Computed values

When La8YSc7O24 [P-1] is calculated with HSE06, the volume of the conventional unit cell (Z = 1) is 540.0 Å³ and the volume per atom is 13.50 Å³. We ran HSE06 on Ag2GeSTe2 [Cmc21] and found that its volume of the conventional unit cell is 676.2 Å³, its number of atoms in the cell is 24 and its volume per atom is 28.17 Å³. When Al2Co [P-3m1] is calculated with EAM (force field), the volume of the conventional unit cell is 39.96 Å³, the number of formula units Z is 1 and the volume per atom is 13.32 Å³. We ran r²SCAN on IrY2La [Pnma] and found that its volume of the conventional unit cell is 460.0 Å³, its number of formula units Z is 4 and its volume per atom is 28.75 Å³. We ran HISS on GaNiPtSc [P-6m2] and found that its volume of the conventional unit cell is 125.6 Å³ and its number of formula units Z is 2. When SnCdMgS3 [P3m1] is calculated with PBEsol, the volume of the conventional unit cell is 122.3 Å³, the number of formula units Z is 1 and the volume per atom is 20.38 Å³. When In2NSb [P-4m2] is calculated with r²SCAN, the volume of the conventional unit cell (Z = 1) is 96.05 Å³. When rhombohedral Sb2Te3 [R-3m] is calculated with r2SCAN+D4, the volume of the conventional unit cell (hexagonal axes) is 496.6 Å³ and the number of atoms in the cell is 15. We ran r²SCAN on TaTlS3 [Cmc21] and found that its volume of the conventional unit cell (Z = 4) is 554.2 Å³. When MnGa4 [Im-3m] is calculated with SevenNet-0 (machine-learned potential) (remark: not the ground state), the volume of the conventional unit cell is 176.0 Å³ and the number of formula units Z is 2. We ran r2SCAN+rVV10 on SrRbCs3Cl6 [R-3c] and found that its volume of the conventional unit cell (hexagonal axes, 66 atoms) is 2398 Å³. We ran r2SCAN+rVV10 on FeMn3Hf2 [P63/mmc] and found that its volume of the conventional unit cell is 188.8 Å³ and its number of formula units Z is 2. We ran HSE06 on KHS (potassium bisulfide) [R3m] and found that its volume of the conventional unit cell (hexagonal axes, 9 atoms) is 213.8 Å³ and its volume per atom is 23.76 Å³. We ran r2SCAN+rVV10 on Ni2TaSe2S [P21/m] and found that its volume of the conventional unit cell (12 atoms) is 222.8 Å³ and its volume per atom is 18.57 Å³. We ran HSE06 on Cr3Zn2O8 [P63mc] and found that its volume of the conventional unit cell is 269.9 Å³ and its number of formula units Z is 2. We ran LDA on Zr2ScC3 [I4/mmm] and found that its volume of the conventional unit cell is 147.4 Å³ and its number of atoms in the cell is 12.